Computed values

Ac₂SiI₂ in R3̄m, T/K = 300 / r2SCAN+rVV10 / frequency below which heat is carried (50%): 35 cm-1 / frequency below which heat is carried (90%): 89 cm-1
Mg₂Ga₆Sn in Imm2 / r2SCAN / bulk modulus: 56 GPa
CaCrO₃ in Pnma / r2SCAN+U, at 300 K with vibrations / volume at 300 K with vibrations by r2SCAN+U: 10.61 Å³ per atom
C₂₄H₂₀N₂O₁₀ in P1 / r2SCAN+rVV10 / volume: 9.5 Å³ per atom
NiPdF₆ in R3̄ / r2SCAN+U and HSE06 / highest polar longitudinal frequency: 652 cm-1
rhombohedral lanthanum iron oxide(101̄4) slab in R3̄c, outermost layer O, subsurface LaFeO, from the bulk band edges / HSE06 / surface electron affinity: 2.79 eV
SrMg₃Pd₂ in P6/mmm / PET-OMat-S (machine-learned potential) / lowest optical phonon at the zone centre (negative if imaginary): 71.66 cm⁻¹
α-aluminum(III) oxide in R3̄c, Ge-F pair (GeAl–FO) / HSE06 (remark: some electrons of F_O–Ge_Al(-3) may be the host's own) / transition level above valence band (0/-3): 7.35 eV / transition level below conduction band (0/-3): 0.75 eV
NiTeS in P3m1 / r2SCAN+rVV10 / exfoliation energy: 44.7 meV/Å² / exfoliation energy: 168 meV/atom / layer states at Fermi level: 0.56 per eV per atom / layer step in vacuum level: 1.60 eV / layer thickness between outermost nuclei: 2.62 Å
orthorhombic BaBr2 in Pnma / PET-OMat (a learned potential that was trained on PBE), at its own relaxed structure and not DFT's / energy of formation: -2.23 eV per atom [expt.: formation enthalpy = -757.3 kJ/mol (298 K)]
diplatinum silicide in I4/mmm / LDA / lowest optical phonon at the zone centre (negative if imaginary): 137.0 cm⁻¹
IrAu₈ in I4/mmm / PET-MAD-S 1.6 (machine-learned potential) / volume: 17.2 Å³ per atom